First-principles data

When Sr2ZnAsN (P2_1/m, #11) is calculated with r²SCAN, the static dielectric constant ε_0 is 16.7.
When Pa3Ir3Sb4 (I-43d, #220) is calculated with r²SCAN, the static dielectric constant ε_0 is 51.1.
When K2S3 (Cmc2_1, #36) (+2.4% uniaxial strain along [100], other dimensions held) is calculated with GGA-PBEsol, the static dielectric constant ε_0 is 7.8.
We ran r²SCAN on SrCaO2 (I41/amd) and found that its static dielectric constant ε_0 is 20.1.
When β1-K2ThF6 is calculated with r²SCAN, the static dielectric constant ε_0 is 8.0.
We ran r²SCAN, with HSE06's ε∞ on YRuO4 (P2_1/c, #14) and found that its static dielectric constant ε_0 is 31.1.
We ran r²SCAN and HSE06 on Ba2NdRuO6 (C2/m, #12) and found that its static dielectric constant ε_0 is 27.5.
When Ba4Zn2As3P (Cm) is calculated with GGA-PBEsol (remark: doubtful), the static dielectric constant ε_0 is 23.7.